Computed values

crystal & symmetry & system & theory & result \\
\hline
film of HfMo₂ on α-Ga₂O₃(0001) & - & - & r2SCAN & interface energy -3.01 J/m² \\
LiSmO2 & P21/c & - & r2SCAN & mean Bader charge (Li) 0.88 e; mean Bader charge (Sm) 2.12 e; mean Bader charge (O) -1.50 e \\
orthorhombic TmPS & Pnma & - & r2SCAN & vibrational free energy (50 K) 40 meV/atom; vibrational free energy (100 K) 37 meV/atom; vibrational free energy (200 K) 22 meV/atom; vibrational free energy (298 K) -3 meV/atom; vibrational free energy (600 K) -122 meV/atom; vibrational free energy (1000 K) -337 meV/atom \\
La6Si2PBr3 & C2/m & - & r2SCAN+rVV10 & absorption of a small sphere in water (400 to 700 nm) 14 μm²/μm³; absorption of a small sphere in water (700 to 1350 nm) 17 μm²/μm³ \\
triclinic Tc₂FeF₈ & P1̄ & - & r2SCAN+U shifted to the HSE06 gap & refractive index at long wavelengths 1.96; electronic permittivity 3.86; refractive index at 589 nm 2.08; birefringence at long wavelengths 0.540; birefringence at 589 nm 0.679; onset of direct absorption at 1 per μm 2.17 eV \\
tetragonal Nb₂TiGe₂ & P4/mbm & - & r2SCAN & states at the Fermi level 0.27 per eV per atom \\
monoclinic CuBiS₂ & Pm & - & r2SCAN & nearest neighbours (Cu–S) 2.28 Å; nearest neighbours (Bi–S) 2.58 Å \\
cubic AlRhCrTi & F4̄3m & - & r2SCAN & site moments (Al) -0.03 μB \\
C6H10CoN2O8 & C2/c & - & r2SCAN+U+rVV10 shifted to the HSE06 gap & refractive index at 589 nm (at 32° from c) 1.51; refractive index at 589 nm (along b) 1.84; refractive index at 589 nm (at 53° from a) 1.85 \\
rhombohedral Ga₅Ba₆N & R3̄c & - & PBEsol & density of states within about 0.4 eV of the Fermi level 0.474 states/eV per atom \\
orthorhombic CuYSrS₃ & Pnma & at 300 K & r2SCAN & frequency below which heat is carried (50%) 54 cm-1; frequency below which heat is carried (90%) 136 cm-1 \\
hexagonal Ta₂Zr₃SiB₈(0001) & P6̄m2 & - & r2SCAN & surface energy 2.31 J/m2 \\
tetragonal HfTe₄ & P4/mcc & - & r2SCAN & free path beyond which half of the heat is carried at 300 K by the Boltzmann equation in r2SCAN 42.7 nm; share of the heat-carrying phonons' scattering that is by four-phonon collisions at 300 K by the Boltzmann equation in r2SCAN 2.9 % \\
tetragonal Al₃GaNi₄La₂ & P4̄m2 & - & PET-OMat-S (machine-learned potential) & volume 17.7 Å³/atom \\
Ta2RhPd & I4/mmm & - & r2SCAN & reflectance (450 nm) 54 %; reflectance (550 nm) 65 %; reflectance (633 nm) 63 %; reflectance (650 nm) 63 % \\
hexagonal Fe₃CaSi₂ & P6/mmm & - & HSE06 & calculated band gap 0.00 eV \\